- Rh4LuB4 (P42/nmc, No. 137): r2SCAN net magnetic moment μ 0.00 μ_B/atom